a learned potential, harmonic, on a structure that the potential relaxed and DFT didn't gives F20 Pb7 Sb2 (C2/m) a ratio of the lowest phonon gap's upper edge to its lower (1 if there is no gap) by a learned potential of 1.08, a zero-point energy by a learned potential of 33.8 meV per atom and a vibrational entropy at 298 K by a learned potential of 1030 J/(mol K). PBEsol+DMFT gives Ca2 Co3 Fe1 P2 Si2 (C2) ((001)-plane biaxial strain: -2.4%) an electronic heat capacity coefficient γ of 18.62 mJ/(mol K²). r²SCAN gives Al3 Cu1 Y1 (Pnma) an energy above hull of 29 meV/atom, a cohesive energy of 4.22 eV/atom, a states at Fermi level of 0.27 per eV per atom, an unenhanced Sommerfeld coefficient of 3.20 mJ/(mol K²) and a density of 4.36 g/cm³. PBEsol+DMFT predicts that the (110) surface of Ta3 V1 (Fm-3m) (slab thickness = 4.5 Å) has an electronic heat capacity coefficient γ of 16.200 mJ/(mol K²). r²SCAN gives N2 S3 U2 Y1 (I4/mmm) an energy above hull of 0.0 meV/atom, a cohesive energy of 6.18 eV/atom, a states at Fermi level of 0.37 per eV per atom, an unenhanced Sommerfeld coefficient of 7.04 mJ/(mol K²), a density of 7.47 g/cm³ and a formation energy with spin-orbit coupling of -2.025 eV/atom. r²SCAN predicts that ScCoAl (Pnma) has an energy above hull of 55 meV/atom, a cohesive energy of 4.54 eV/atom, a states at Fermi level of 0.72 per eV per atom, an unenhanced Sommerfeld coefficient of 5.10 mJ/(mol K²) and a density of 4.52 g/cm³. r²SCAN gives Hf3 Pd4 Sc1 (Pm) an energy above hull of 19 meV/atom, a cohesive energy of 5.66 eV/atom, a states at Fermi level of 0.74 per eV per atom, an unenhanced Sommerfeld coefficient of 13.92 mJ/(mol K²), a density of 11.24 g/cm³ and a formation energy with spin-orbit coupling of -0.722 eV/atom. r²SCAN predicts that Al1 Cu3 (P4/mmm) has an energy above hull of 11 meV/atom, a cohesive energy of 4.01 eV/atom, a states at Fermi level of 0.28 per eV per atom, an unenhanced Sommerfeld coefficient of 2.68 mJ/(mol K²) and a density of 7.48 g/cm³. r²SCAN gives C4 Sc1 Ta5 (C2/m) an energy above hull of 103 meV/atom, a cohesive energy of 8.08 eV/atom, a states at Fermi level of 0.32 per eV per atom, an unenhanced Sommerfeld coefficient of 7.5 mJ/(mol K²), a density of 12.66 g/cm³ and a formation energy with spin-orbit coupling of -0.658 eV/atom. r²SCAN predicts that Ge1 In1 La3 (Fmmm) has an energy above hull of 49 meV/atom, a cohesive energy of 4.31 eV/atom, a states at Fermi level of 0.67 per eV per atom, an unenhanced Sommerfeld coefficient of 7.85 mJ/(mol K²) and a density of 6.64 g/cm³. r²SCAN gives Cr1 Ir5 (Cmmm) an energy above hull of 22 meV/atom, a cohesive energy of 6.67 eV/atom, a states at Fermi level of 0.75 per eV per atom, an unenhanced Sommerfeld coefficient of 10.62 mJ/(mol K²), a density of 20.13 g/cm³ and a formation energy with spin-orbit coupling of -0.160 eV/atom. PBEsol+DMFT predicts that Cu5 Mg1 S5 Se1 (P3m1) has an electronic heat capacity coefficient γ of 20.26 mJ/(mol K²). r²SCAN predicts that CoRhCuGe (F-43m) has an energy above hull of 122 meV/atom, a cohesive energy of 4.64 eV/atom, a states at Fermi level of 0.32 per eV per atom, an unenhanced Sommerfeld coefficient of 3.00 mJ/(mol K²) and a density of 9.93 g/cm³. r²SCAN gives Heusler Co2ZrSn (Fm-3m) an isochoric heat capacity (50 K) of 21.6 J/(mol K), an isochoric heat capacity (100 K) of 61.2 J/(mol K), an isochoric heat capacity (200 K) of 87.2 J/(mol K), an isochoric heat capacity (298 K) of 94.0 J/(mol K), an isochoric heat capacity (600 K) of 98.4 J/(mol K) and an isochoric heat capacity (1000 K) of 99.2 J/(mol K). r²SCAN predicts that YNb2Ru5B2 (Cmmm) has an energy above hull of 0.0 meV/atom, a cohesive energy of 6.62 eV/atom, a states at Fermi level of 0.36 per eV per atom, an unenhanced Sommerfeld coefficient of 8.5 mJ/(mol K²) and a density of 9.59 g/cm³. PBEsol predicts that F3 Mg3 N1 (Pm-3m) has a lowest optical phonon at the zone centre (negative if imaginary) of 191.8 cm⁻¹, a mean linear thermal expansion coefficient at 300 K of 13.01 10⁻⁶/K, a mean Grüneisen parameter at 300 K of 1.446, a heat capacity at constant pressure at 300 K of 142.52 J/(mol K) and an entropy at 298.15 K of 129.36 J/(mol K). r²SCAN gives La8RuAu2C (P-1) an energy above hull of 73 meV/atom, a cohesive energy of 4.75 eV/atom, a states at Fermi level of 0.80 per eV per atom, an unenhanced Sommerfeld coefficient of 22.7 mJ/(mol K²), a density of 7.39 g/cm³ and a formation energy with spin-orbit coupling of -0.399 eV/atom. PBEsol+DMFT predicts that Ca2Rh2Zn (Immm) has an electronic heat capacity coefficient γ of 4.880 mJ/(mol K²). PBEsol+DMFT gives P2 Pd2 Ta1 (P-3m1) (same cell size and shape as ZrPd2P2) an electronic heat capacity coefficient γ of 5.520 mJ/(mol K²). PBEsol+DMFT predicts that the (11-20) surface of Co1 Cu1 Ir1 Rh1 (P3m1) (slab thickness = 4.0 Å) has an electronic heat capacity coefficient γ of 64.92 mJ/(mol K²). PBEsol+DMFT predicts that VSn (P6/mmm) has an electronic heat capacity coefficient γ of 7.414 mJ/(mol K²). r²SCAN gives Mo3 Ta4 (C2/m) an energy above hull of 2 meV/atom, a cohesive energy of 7.14 eV/atom, a states at Fermi level of 0.64 per eV per atom, an unenhanced Sommerfeld coefficient of 10.50 mJ/(mol K²), a density of 14.24 g/cm³ and a formation energy with spin-orbit coupling of -0.187 eV/atom. PBEsol+DMFT predicts that Co1 Fe3 N4 (P-43m) has an electronic heat capacity coefficient γ of 13.512 mJ/(mol K²). r²SCAN predicts that In1 Ni1 Pt2 (I4/mmm) has an energy above hull of 45 meV/atom, a cohesive energy of 4.96 eV/atom, a states at Fermi level of 0.54 per eV per atom, an unenhanced Sommerfeld coefficient of 5.04 mJ/(mol K²), a density of 15.34 g/cm³ and a formation energy with spin-orbit coupling of -0.332 eV/atom.